Calculated properties

According to DFT (r2SCAN), Ti₄GaAl₅ (space group No. 83) has an average interband ε₂ between 800 and 2500 nm of 37.
At the DFT (r2SCAN) level, InGaBAlP4 (space group Pm) (-3.6% uniaxial strain along [001]) shows a lowest optical phonon frequency at Γ (imaginary shown as negative) of 67.80 1/cm.
At the r2SCAN+rVV10 level, Mg3In (space group P63/mmc) shows an atomic volume of 22 A^3/atom.
At the hybrid DFT (HSE06) level, Cr₃Ge (space group No. 225) shows a net magnetization of 0.5 Bohr magnetons per atom.